formula, space group, system, functional, result
tetraphosphorus triselenide, "R3m, No. 160", -, r2SCAN+rVV10, bulk modulus K 10 GPa
Sn2IrSrGe, "I4mm, No. 107", -, DFT-r2SCAN, interband ε2 at 0.5 eV 35; interband ε2 at 0.75 eV 29; interband ε2 at 1 eV 31; interband ε2 at 1.25 eV 39; interband ε2 at 1.5 eV 28; interband ε2 at 2 eV 17
Y5P4Sb, "R-3m, No. 166", -1.5% biaxial strain in the (10-10) plane, DFT-PBEsol, mean atomic volume 22.7 A^3/atom
NaLa2RhO6, P21/c, -, DFT-r2SCAN, on-site magnetic moment m_Rh 0.93 Bohr magnetons